DFT results

[r2SCAN] AuGeLa (space group #187): L* = 70, color coordinate a* = -4, color parameter b* = 2, C* value in CIELAB color space = 4
[r2SCAN+U] Ce3O8U (space group #166): L* = 52, color coordinate a* = 1, color parameter b* = -8, C* value in CIELAB color space = 8
[r2SCAN+rVV10] Bi2Nb (space group #140): L* = 78, color coordinate a* = 1, color parameter b* = 0.00, C* value in CIELAB color space = 1
[r2SCAN] CeCoOs (space group #74): L* = 82, color coordinate a* = 0.00, color parameter b* = 1, C* value in CIELAB color space = 1
[r2SCAN] Al2Ni4Y3 (space group #12): L* = 80, color coordinate a* = 0.00, color parameter b* = 5, C* value in CIELAB color space = 5
[r2SCAN] AsS3Sc4 (space group #65): L* = 49, color coordinate a* = 16, color parameter b* = -4, C* value in CIELAB color space = 17
[r2SCAN] Rh6TiV (space group #123): L* = 87, color coordinate a* = 0.00, color parameter b* = -2, C* value in CIELAB color space = 2
[r2SCAN] AuSn6Sr2 (space group #38): L* = 82, color coordinate a* = 0.00, color parameter b* = 6, C* value in CIELAB color space = 6
[r2SCAN] SrLaPt2Ga2 (space group P-3m1): L* = 76, color coordinate a* = 0.00, color parameter b* = 14, C* value in CIELAB color space = 14
[r2SCAN] Ca6Ag5Bi (space group Immm): L* = 79, color coordinate a* = 1, color parameter b* = 2, C* value in CIELAB color space = 2
[r2SCAN] Ga4Mo (space group #229): L* = 74, color coordinate a* = -6, color parameter b* = 2, C* value in CIELAB color space = 6
[r2SCAN] In3MoNb12 (space group #47): L* = 82, color coordinate a* = 1, color parameter b* = 4, C* value in CIELAB color space = 4
[r2SCAN+rVV10] La4P3Te (space group #194): L* = 64, color coordinate a* = -2, color parameter b* = 2, C* value in CIELAB color space = 2
[r2SCAN] LaPt2Ga2 (space group I4/mmm): L* = 76, color coordinate a* = 5, color parameter b* = 10, C* value in CIELAB color space = 11
[r2SCAN] In6Zr5 (space group #71): L* = 77, color coordinate a* = 1, color parameter b* = 2, C* value in CIELAB color space = 2
[r2SCAN] TaNb2Al2 (space group P4/mbm): L* = 75, color coordinate a* = 0.00, color parameter b* = 0.00, C* value in CIELAB color space = 0.00